Computed values

monoclinic K₈Fe₃S₈ (C2) | r2SCAN meta-GGA | volumetric mass density 2.33 g/cc | energy above the lowest-energy combination of other phases 16 meV atom⁻¹ | cohesive energy 3.51 eV per atom